compound; symmetry; theory; result
HfNb2Ni6Ga3; Immm; DFT-r2SCAN; "volume of the unit cell (Z = 2) 318.4 Å³; volume per atom 13.27 Å³"
orthorhombic Ir2AcEr6Po2; #44; DFT-r2SCAN; "volume of the unit cell 619.1 Å³; number of atoms in the cell 22"